Computed values

crystal, symmetry, method, result
AlNbO4, F-43m, HSE06, cell volume 561.3 Å³; number of formula units Z 4
KLaZrTiO6, I-4, r2SCAN, volume of the conventional unit cell 257.6 Å³; number of formula units Z 2
Sc3TiNi3Pd, C2/c, PET-OMat-S (machine-learned potential), unit-cell volume (Z = 4) 509.3 Å³
NbPd2Al, P4/mmm, MACE-MPA-0 (machine-learned potential), unit-cell volume (4 atoms) 60.77 Å³; volume per atom 15.19 Å³
CsCl-type RuSi, Pm-3m, PET-OMat-S (machine-learned potential), volume of the conventional unit cell (Z = 1) 25.31 Å³
Na2Mo2S3, P-1, r2SCAN, unit cell volume 410.1 Å³; number of formula units Z 3
Co3ZnGa4, Pmmm, r2SCAN, conventional cell volume 100.1 Å³; number of atoms in the cell 8
NaZnIn3Bi4, P-43m, r²SCAN+rVV10, unit cell volume 299.5 Å³; number of formula units Z 1; volume per atom 33.28 Å³
Hf2ZrSnO8, P-4m2, SevenNet-l3i5 (machine-learned potential), unit cell volume 139.6 Å³; number of atoms in the cell 12; volume per atom 11.63 Å³
Ni3GeP2, Cc, r2SCAN, unit cell volume (24 atoms) 303.6 Å³; volume per atom 12.65 Å³
zinc-blende SiGe, -, r2SCAN, unit-cell volume 171.7 Å³; number of formula units Z 4; volume per atom 21.47 Å³
TiNbVN3, Cm, PBEsol, unit cell volume 114.4 Å³; number of atoms in the cell 12
Er3Cu3AlSi2, Cmc21, r2SCAN, unit cell volume 655.2 Å³; number of formula units Z 4
Nb3Mn, Pm-3n, PBE, volume of the conventional unit cell (Z = 2) 133.4 Å³
Mg32Rh31AgSi32, Cm, r2SCAN, cell volume V 2951 Å³; number of formula units Z 2; volume per atom 15.37 Å³
TaW2Mo, F-43m, PBE+SOC, conventional cell volume (16 atoms) 262.0 Å³; volume per atom 16.38 Å³
hcp magnesium, -, PBEsol, cell volume V (2 atoms) 44.83 Å³
InGa2Bi3, P3m1, PBE, volume of the unit cell (6 atoms) 213.2 Å³; volume per atom 35.53 Å³
Be2CdZnSe4, Amm2, r2SCAN, cell volume V 339.6 Å³; number of atoms in the cell 16
IrCuNi2Al4, R-3m, LDA, "unit cell volume (hexagonal axes, 24 atoms) 290.2 Å³"
Cd3MgS2Te2, R3m, r2SCAN, conventional cell volume (hexagonal axes) 709.8 Å³; number of atoms in the cell 24
Ag2HgSnTe4, P-42m, r²SCAN+rVV10, volume of the unit cell (8 atoms) 266.5 Å³
Sc2HfN, Immm, PBEsol, unit cell volume (Z = 2) 140.3 Å³; volume per atom 17.54 Å³
Hg4Se3S, P-43m, r²SCAN+rVV10, unit-cell volume 224.9 Å³; number of atoms in the cell 8